DFT results

| Crystal | Space group | Theory | Remark | Result |
|---|---|---|---|---|
| rocksalt ScS | - | DFT (PBEsol) | - | unit cell volume 136.2 Å³; number of formula units Z 4 |
| L12 PdAu<sub>3</sub> | Pm-3m | PET-OMat-S (machine-learned potential) | - | unit cell volume 68.82 Å³; number of atoms in the cell 4 |
| YGa<sub>2</sub> | P6/mmm | DFT (PBEsol) | - | unit cell volume 60.64 Å³; number of formula units Z 1 |
| YGaN<sub>2</sub> | P3m1 | PET-OMAD-S (machine-learned potential) | - | unit cell volume (Z = 1) 58.53 Å³ |
| CaMg<sub>2</sub>N<sub>2</sub> | P-3m1 | CHGNet 0.3.0+D3(BJ) (machine-learned potential) | - | unit cell volume 64.42 Å³; number of atoms in the cell 5; volume per atom 12.88 Å³ |
| HgIBr | Cmc2<sub>1</sub> | r2SCAN+rVV10 | - | unit cell volume (Z = 4) 426.0 Å³ |
| V<sub>4</sub>CoNi<sub>4</sub> | I4/mmm | DFT (PBEsol) | - | unit cell volume (18 atoms) 204.2 Å³ |
| Li<sub>7</sub>Cr<sub>3</sub>O<sub>10</sub> | Fddd | r2SCAN meta-GGA | - | unit cell volume (Z = 8) 1323 Å³; volume per atom 8.270 Å³ |
| Cu<sub>3</sub>AsSSe<sub>3</sub> | Cm | DFT (PBEsol) | - | unit cell volume (16 atoms) 323.5 Å³; volume per atom 20.22 Å³ |
| C9H5N | P-1 | r2SCAN+D3(BJ) | - | unit cell volume 324.9 Å³; number of formula units Z 2 |
| In<sub>8</sub>C<sub>4</sub>S<sub>2</sub>TeSe | Imm2 | r2SCAN meta-GGA | - | unit cell volume 577.1 Å³; number of formula units Z 2 |
| La<sub>4</sub>Sn<sub>2</sub>Pb | I-42d | WC | - | unit cell volume 922.9 Å³; number of formula units Z 4; volume per atom 32.96 Å³ |
| BaSiN<sub>2</sub> | Cmce | r2SCAN meta-GGA | - | unit cell volume 487.7 Å³; number of atoms in the cell 32 |
| Hg<sub>2</sub>SSe | P3m1 | DFT (PBE) | - | unit cell volume 115.4 Å³; number of atoms in the cell 4 |
| MgSi<sub>2</sub>O<sub>5</sub> | Cmcm | rigid-ion Morse (force field) | doubtful: it relaxed to a cell whose proportions differ from the given one's by over 8% | unit cell volume (Z = 4) 322.0 Å³; volume per atom 10.06 Å³ |
| luzonite AlGa3As4 | P-43m | GFN1-xTB (tight binding) | - | unit cell volume 187.1 Å³; number of formula units Z 1 |
| 4H-Ge | P63/mmc | PET-MAD-S 1.6 (machine-learned potential) | - | unit cell volume 184.1 Å³; number of atoms in the cell 8; volume per atom 23.02 Å³ |
| purple gold (AuAl<sub>2</sub>) | - | optPBE-vdW | - | unit cell volume (Z = 4) 224.2 Å³ |
| Li<sub>5</sub>Mg<sub>3</sub> | Cmmm | DFT (PBEsol) | - | unit cell volume 318.8 Å³; number of atoms in the cell 16 |
| Cu3Au-type MnPt<sub>3</sub> | - | r2SCAN+rVV10 | - | unit cell volume (4 atoms) 59.02 Å³ |
| RuNiGe<sub>4</sub> | R-3m | MACE-MPA-0 (machine-learned potential) | - | unit cell volume (hexagonal axes, 18 atoms) 298.3 Å³ |
| In3GaAs2Bi2 | R3m | DFT (PBE) | - | unit cell volume (hexagonal axes) 795.0 Å³; number of formula units Z 3 |
| wurtzite SiGe | P63mc | DFT (PBE) | - | unit cell volume 88.31 Å³; number of formula units Z 2 |
| scheelite-type CaMoO<sub>4</sub> | I4<sub>1</sub>/a | PET-OMAD-S+D3(BJ) (machine-learned potential) | - | unit cell volume 297.8 Å³; number of formula units Z 4 |
| Ta<sub>3</sub>Nb<sub>3</sub>C<sub>2</sub>S<sub>4</sub> | P-3m1 | r2SCAN meta-GGA | - | unit cell volume (12 atoms) 172.9 Å³; volume per atom 14.41 Å³ |
| RbRaF<sub>6</sub> | Pm-3 | r2SCAN+SOC | - | unit cell volume 139.1 Å³; number of atoms in the cell 8 |
| Cs<sub>2</sub>Rb<sub>2</sub>TeHI | Imm2 | rev-vdW-DF2 | - | unit cell volume (14 atoms) 615.8 Å³; volume per atom 43.98 Å³ |
| InGa<sub>2</sub>P<sub>3</sub> | P3m1 | DFT (PBEsol) | - | unit cell volume (6 atoms) 130.9 Å³; volume per atom 21.82 Å³ |
| Mg2Y3Tl | P-3m1 | mBEEF | - | unit cell volume 163.1 Å³; number of formula units Z 1; volume per atom 27.19 Å³ |
| NiFe | P-6m2 | DFT (PBEsol) | - | unit cell volume (Z = 1) 21.44 Å³; volume per atom 10.72 Å³ |
| BaNi | R-3m | r2SCAN+rVV10 | - | unit cell volume (hexagonal axes) 383.0 Å³; number of formula units Z 6; volume per atom 31.92 Å³ |
| Pb<sub>3</sub>Ge<sub>2</sub>Sn | P3m1 | DFT (PBEsol) | - | unit cell volume (Z = 2) 396.2 Å³ |